{"formula": "thulium iron carbide (Tm2FeC4)", "sg": "Ibam", "xc": "r2SCAN", "shear elastic modulus [GPa]": 74.9, "E-modulus [GPa]": 195, "Poisson's ratio": 0.30, "volumetric mass density [g/cc]": 8.55, "bulk modulus −V(∂P/∂V) [GPa]": 160, "universal anisotropic index": 1.1}
{"formula": "potassium magnesium fluoride (K4MgF5)", "sg": "I4/m", "xc": "r2SCAN", "ħω_p [eV]": 1.55, "square root of the mean-square Fermi velocity [×10⁵ m/s]": 4.00, "figure of merit ρ_0λ [×10⁻¹⁶ Ω m²]": 87.4, "minimum plasma frequency [eV]": 0.73, "max. plasma freq. [eV]": 2.48, "resistivity × MFP along the best axis [×10⁻¹⁶ Ω m²]": 37.4}
{"formula": "CrSeBr (chromium selenide bromide)", "sg": "P3m1", "case": "2D sheet, 2 layers", "xc": "HSEsol", "remark": "doubtful", "surface ionisation energy [eV]": 5.9}
{"formula": "Zn3Hg3Se2S4", "sg": "Cm", "xc": "PBEsol", "lowest zone-center optical phonon frequency (negative if imaginary) [cm⁻¹]": 24.26}
{"formula": "RuCuZn intermetallic", "sg": "P4/nmm", "xc": "r2SCAN", "CIELAB lightness L*": 84, "CIELAB a*": 0.00, "colour coordinate b*": 3, "chroma C*": 3}
{"formula": "BaPt2Sn intermetallic", "sg": "Pmmn", "case": "119Sn Mössbauer spectrum", "xc": "r2SCAN", "Sn Mössbauer shift δ (w.r.t. CaSnO3 or SnO2) [mm/s]": 1.48, "quadrupole splitting ΔE_Q of Sn [mm/s]": -0.81, "Sn-site V_zz [×10²¹ V/m²]": 9.53, "tin electric field gradient (EFG) asymmetry parameter": 0.44}
{"formula": "SrLaO2(O2)", "sg": "Cm", "case": "(110) surface, ending in O over O and La, from the bulk band edges", "xc": "r2SCAN", "surface ionisation energy [eV]": 5.9}
{"formula": "antarcticite (CaCl2·6H2O)", "case": "hole-type charge carriers", "xc": "r2SCAN with spin–orbit coupling", "Seebeck coefficient (1e+18 cm⁻³ doping, 600 K) [μV K⁻¹]": 765, "Seebeck coefficient (1e+19 cm⁻³ doping, 600 K) [μV K⁻¹]": 566, "Seebeck coefficient (1e+20 cm⁻³ doping, 600 K) [μV K⁻¹]": 368, "Seebeck coefficient (1e+21 cm⁻³ doping, 600 K) [μV K⁻¹]": 171}
{"formula": "Sn2TeAt2", "sg": "R-3m", "xc": "r2SCAN+rVV10", "mean Bader charge on tin atoms [e]": 0.76, "mean Bader charge on tellurium atoms [e]": -0.74, "mean Bader charge on astatine atoms [e]": -0.39}
{"formula": "Sc5RhIn4", "sg": "P4/mmm", "xc": "r2SCAN", "bare Drude plasma energy [eV]": 3.69, "lowest principal unscreened plasma frequency [eV]": 3.17, "position of the lowest plasmon resonance [eV]": 12.48, "opaque-surface solar absorptance α_sol [%]": 47, "visible light transmission (VLT) through a 10 nm film [%]": 27, "width of the hyperbolic region [eV]": 0.00}
{"formula": "potassium thallium zinc chloride (KTlZnCl6)", "sg": "P312", "xc": "r2SCAN+rVV10", "occupation n_3p per K atom": 6.0, "centroid of the occupied K 3p PDOS (E_VBM = 0) [eV]": -10.98, "occupation n_6s per Tl atom": 1.0, "centroid of the occupied Tl 6s PDOS (E_VBM = 0) [eV]": -5.61, "occupation n_6p per Tl atom": 1.3, "occupation n_3d per Zn atom": 10}
{"formula": "RbGeB3O7", "sg": "Pna21", "xc": "r2SCAN", "position of the strongest infrared absorption band [cm⁻¹]": 1222, "intensity of the strongest IR band [km/mol]": 2329, "total IR intensity [km/mol]": 9005, "max. polar LO freq. [cm⁻¹]": 1525}
{"formula": "pyrite-type rhodium diselenide", "sg": "Pa-3", "xc": "HSE06+D3", "Rh spin moment [Bohr magnetons]": 0.57}
{"formula": "mercury gallium chloride (HgGaCl3)", "sg": "P2_1", "xc": "r2SCAN+rVV10", "centroid of the occupied Cl 3p PDOS (E_VBM = 0) [eV]": -2.05}
{"formula": "rutile tin dioxide", "sg": "P4_2/mnm", "xc": "r2SCAN's bands fitted to HSE06's (with spin-orbit coupling)", "bandgap of the input band structure (HSE06 with spin-orbit coupling, negative if the bands overlap) [eV]": 2.86}
{"formula": "potassium sodium aluminum oxide (K2NaAlO3)", "sg": "Cmme", "xc": "r2SCAN shifted to the HSE06 gap", "refractive index extrapolated to infinite wavelength": 1.60, "optical permittivity ε_opt": 2.57, "RI at 589 nm": 1.62, "long-wavelength birefringence": 0.016, "589 nm birefringence": 0.018, "V-number": 45}
{"formula": "sodium copper uranium selenide (NaCuUSe3)", "sg": "Cmcm", "xc": "r2SCAN", "electron DOS effective mass [m0]": 3.3, "effective density of states at the conduction band edge at room temperature [cm⁻³]": 1.5e+20, "energy separation to the next conduction band of the same spin [eV]": 0.18, "opposite-spin CB edge relative to the overall CB minimum [eV]": 1.06, "m_h [m0]": 3.7, "m*_DOS,h [m0]": 3.2}
{"formula": "FeCoIr intermetallic", "sg": "I4mm", "xc": "r2SCAN", "Fe-site V_zz [×10²¹ V/m²]": 0.73, "iron electric field gradient (EFG) asymmetry parameter": 0.00, "Co-site V_zz [×10²¹ V/m²]": 1.62, "cobalt electric field gradient (EFG) asymmetry parameter": 0.00, "magnitude of C_Q(Co) [MHz]": 16.5, "maximum cobalt nuclear quadrupole resonance (NQR) frequency [MHz]": 3.53}
{"formula": "barium scandium copper telluride (BaScCuTe3)", "sg": "Cmcm", "xc": "LDA", "formation enthalpy [eV/atom]": -1.2}
{"formula": "Ni2Si/Si(110) interface, with interfacial C", "xc": "r2SCAN with HSE06 band edges", "remark": "this method failed its lab check", "n-SBH [eV]": 0.51, "p-SBH [eV]": 0.61}
{"formula": "La3Pb2Ga", "sg": "P-3m1", "xc": "PBEsol", "lowest zone-center optical phonon frequency (negative if imaginary) [cm⁻¹]": 39.85}
{"formula": "Y3BiO6", "sg": "R-3", "xc": "GW (G0W0@r2SCAN)", "theoretical band gap E_g [eV]": 4.4}
{"formula": "silver indium selenide (AgIn2Se4)", "sg": "P-42m", "xc": "r2SCAN+rVV10", "real relative permittivity (n² − k²) at 633 nm": 4.7, "ε_2 at 633 nm": 1.1}
{"formula": "film of YPt3(111) (Pm-3m) on SrZnO2(001) (Pnma)", "xc": "r2SCAN+rVV10", "remark": "this method failed a lab check: work of separation", "interfacial work of separation [J/m2]": 1.81}
{"formula": "KNO3 (potassium nitrate)", "sg": "R3m", "xc": "r2SCAN", "K-site V_zz [×10²¹ V/m²]": 1.53, "potassium electric field gradient (EFG) asymmetry parameter": 0.00, "magnitude of C_Q(K) [MHz]": 2.23, "maximum potassium nuclear quadrupole resonance (NQR) frequency [MHz]": 1.12, "N-site V_zz [×10²¹ V/m²]": -0.049, "nitrogen electric field gradient (EFG) asymmetry parameter": 0.00}
{"formula": "ZrCoIrGa", "sg": "F-43m", "xc": "r2SCAN", "CIELAB lightness L*": 72, "CIELAB a*": -2, "colour coordinate b*": -4, "chroma C*": 4}
{"formula": "SrMgPF", "sg": "R-3m", "xc": "r2SCAN", "formation enthalpy [eV/atom]": -2.3}
{"formula": "Na3Mg2SbS6", "sg": "C2/m", "xc": "r2SCAN", "electron DOS effective mass [m0]": 1.8, "effective density of states at the conduction band edge at room temperature [cm⁻³]": 5.9e+19, "gap to the next-higher conduction band [eV]": 2.83, "m_h [m0]": 1.3, "m*_DOS,h [m0]": 5.9, "effective density of states at the valence band edge at room temperature [cm⁻³]": 3.6e+20}
{"formula": "La2AlFeO6", "sg": "Fm-3m", "case": "1 + 1 superlattice", "xc": "WC", "remark": "doubtful: the result may owe much to the strain of another method's geometry", "theoretical band gap E_g [eV]": 0.0}
{"formula": "C16H32Co3N6O16S2", "sg": "P-1", "xc": "HSE06", "theoretical minimum direct band gap [eV]": 3.93}
{"formula": "wurtzite CuI", "sg": "P63mc", "xc": "r2SCAN+rVV10 and r2SCAN", "maximum longitudinal piezoelectric stress coefficient [C/m2]": 0.10, "highest longitudinal piezoelectric charge constant d [pC/N]": 2.2, "largest piezoelectric shear constant d [pC/N]": 3.6, "absolute hydrostatic piezoelectric constant d_h [pC/N]": 0.5, "maximum longitudinal piezoelectric voltage coefficient [mV m/N]": 36.1, "max. coupling kt² [%]": 0.2}
{"formula": "Ca5V3O12F", "sg": "P-1", "xc": "r2SCAN", "vibrational contribution to the free energy at 50 K [meV atom⁻¹]": 67, "vibrational contribution to the free energy at 100 K [meV atom⁻¹]": 66, "vibrational contribution to the free energy at 200 K [meV atom⁻¹]": 56, "vibrational contribution to the free energy at 298 K [meV atom⁻¹]": 38, "vibrational contribution to the free energy at 600 K [meV atom⁻¹]": -53, "vibrational contribution to the free energy at 1000 K [meV atom⁻¹]": -228}